Task: estimate the r2SCAN result for potassium plutonium oxide (KPuO2) (P6_3/mmc).
Answer: in-plane (ab) electron effective mass 6.6 m_e and electron effective mass along the c axis 14 m_e

Q: What does r2SCAN+rVV10 give for CH2ClI (Pna2_1)?
A: The electron effective mass along the c axis is 1.7 m_e, the a-axis electron effective mass is 2.0 m_e and the electron m* (∥ b) is 4.7 m_e.

Task: estimate the r2SCAN result for Li2MgGeSe4 (Pmn2_1).
Answer: a-axis electron effective mass 0.42 m_e, electron effective mass along the c axis 0.53 m_e and electron m* (∥ b) 2.3 m_e

Task: estimate the r2SCAN+rVV10 result for lanthanum manganese indium sulfide (LaMnInS3) (P2_1/m).
Answer: conduction-band effective mass 12° off the bc-plane normal 1.5 m_e, electron effective mass at 12° from the c axis 3.4 m_e and electron m* (∥ b) 3.8 m_e

Q: What does r2SCAN give for sodium praseodymium tungsten oxide (NaPrW2O8) (C2/m)?
A: The conduction-band effective mass 6° off the bc-plane normal is 1.3 m_e, the electron effective mass at 6° from the c axis is 2.1 m_e and the electron m* (∥ b) is 7.3 m_e.

Task: estimate the r2SCAN+rVV10 result for C15H15N5O4 (P-1).
Answer: electron effective mass me* at 18° to [1−1−1] 10 m_e, electron effective mass me* at 18° to [110] 23 m_e and electron effective mass me* at 17° to [101] 48 m_e

Task: estimate the r2SCAN+rVV10 result for rubidium silver cadmium chloride (RbAg2Cd2Cl7) (I4/mmm).
Answer: in-plane (ab) electron effective mass 0.34 m_e and electron effective mass along the c axis 1.2 m_e

Q: What does r2SCAN+rVV10 give for AuPuBr6 (C2/m)?
A: The electron effective mass along [10−1] is 1.6 m_e and the electron effective mass along [101] is 16 m_e.

Task: estimate the r2SCAN+rVV10 result for Y2Ag2Te3Se (Cm).
Answer: electron effective mass along the c axis 0.41 m_e, electron m* (∥ b) 0.60 m_e and a-axis electron effective mass 3.1 m_e

Q: What does r2SCAN give for Ca3TeO6 (tricalcium tellurate) (R3)?
A: The in-plane (ab) electron effective mass is 0.63 m_e and the electron effective mass along the c axis is 0.56 m_e.

Task: estimate the r2SCAN+rVV10 result for C6H6KLiO7 (P-1).
Answer: electron effective mass me* (9° off the b-axis) 2.3 m_e, electron mass 4° off the a-axis 4.8 m_e and electron effective mass in a direction tilted 5 degrees from the perpendicular to the ab plane 21 m_e

Q: What does r2SCAN give for BaYb(CN2)Cl2 (Cm)?
A: The electron m* (∥ b) is 0.56 m_e, the electron effective mass me* at 18° to [101] is 0.75 m_e and the electron effective mass me* at 3° to [10−1] is 1.1 m_e.

Task: estimate the r2SCAN result for ZnGaAlSe4 (I-4).
Answer: in-plane (ab) electron effective mass 0.20 m_e and electron effective mass along the c axis 0.24 m_e

Q: What does r2SCAN+rVV10 give for intermetallic LiSrBi (Pnma)?
A: The electron m* (∥ b) is 0.20 m_e, the a-axis electron effective mass is 0.93 m_e and the electron effective mass along the c axis is 1.1 m_e.

Q: What does r2SCAN+rVV10 give for CsNbSBr4 (C2)?
A: The electron effective mass at 6° from the c axis is 0.91 m_e, the conduction-band effective mass 6° off the bc-plane normal is 4.1 m_e and the electron m* (∥ b) is 6.1 m_e.

Q: What does r2SCAN+U give for Ni3OF5 (P1)?
A: The electron effective mass me* at 20° to [110] is 49 m_e.